First-principles data

compound & space group & theory & result \\
\hline
BaCuPS₄ & No. 82 & r2SCAN+rVV10 shifted to the HSE06 gap & refractive index at 589 nm (across c) 2.48; refractive index at 589 nm (along c) 2.25 \\
BaSrBiAt & No. 160 & r2SCAN shifted to the HSE06 gap + spin-orbit coupling & refractive index at 589 nm (across c) 2.78; refractive index at 589 nm (along c) 3.21 \\
Sr₂SnO₂Se₂ & No. 12 & r2SCAN shifted to the HSE06 gap & refractive index at 589 nm (nearly perpendicular to the bc plane) 2.22; refractive index at 589 nm (at 10° from c) 2.47; refractive index at 589 nm (along b) 2.55 \\
Al₂Se₅ & No. 12 & r2SCAN+rVV10 shifted to the HSE06 gap & refractive index at 589 nm (at 57° from a) 2.43; refractive index at 589 nm (at 20° from c) 3.43; refractive index at 589 nm (along b) 4.02 \\
Cs₃Pu₂Cl₈ & No. 2 & r2SCAN+rVV10 shifted to the HSE06 gap & refractive index at 589 nm (at 41° from a) 1.64; refractive index at 589 nm (at 43° from b) 1.81; refractive index at 589 nm (at 44° from c) 1.83 \\
RbGaSbH & P3m1 & r2SCAN+rVV10 shifted to the HSE06 gap & refractive index at 589 nm (across c) 3.30; refractive index at 589 nm (along c) 2.47 \\
C₇H₃NO₄Pb & No. 14 & r2SCAN+rVV10 shifted to the HSE06 gap & refractive index at 589 nm (along b) 1.81; refractive index at 589 nm (at 34° from a) 1.93; refractive index at 589 nm (at 34° from c) 1.99 \\
Zr₂TiO₆ & No. 136 & r2SCAN shifted to the HSE06 gap & refractive index at 589 nm (across c) 2.20; refractive index at 589 nm (along c) 2.32 \\
LiEu₂RuO₆ & No. 14 & r2SCAN shifted to the HSE06 gap & refractive index at 589 nm (at 14° from c) 2.66; refractive index at 589 nm (along b) 2.68; refractive index at 589 nm (at 49° from a) 3.19 \\
Rb₄AuOBr & No. 107 & r2SCAN+rVV10 shifted to the HSE06 gap & refractive index at 589 nm (across c) 1.82; refractive index at 589 nm (along c) 2.08 \\
RbMn(CN)₃ & No. 14 & r2SCAN shifted to the HSE06 gap & refractive index at 589 nm (at 7° from a) 2.10; refractive index at 589 nm (along b) 2.15; refractive index at 589 nm (nearly perpendicular to the ab plane) 2.28 \\
Fe2Cl3F & C2/m & r2SCAN+U+rVV10 shifted to the HSE06 gap & refractive index at 589 nm (nearly perpendicular to the bc plane) 1.75; refractive index at 589 nm (along b) 1.79; refractive index at 589 nm (at 10° from c) 1.81 \\
CeCrTiO6 & P42nm & r2SCAN+U shifted to the HSE06 gap & refractive index at 589 nm (across c) 3.33; refractive index at 589 nm (along c) 2.56 \\
LaBiO₂Te & No. 107 & r2SCAN shifted to the HSE06 gap + spin-orbit coupling & refractive index at 589 nm (across c) 3.40; refractive index at 589 nm (along c) 3.47 \\
BaAsO2Cl & Cmcm & r2SCAN shifted to the HSE06 gap & refractive index at 589 nm (along a) 1.94; refractive index at 589 nm (along b) 1.85; refractive index at 589 nm (along c) 2.01 \\
LiBaNpO₅ & No. 15 & r2SCAN shifted to the HSE06 gap + spin-orbit coupling & refractive index at 589 nm (at 26° from c) 2.03; refractive index at 589 nm (along b) 2.05; refractive index at 589 nm (at 50° from a) 2.09 \\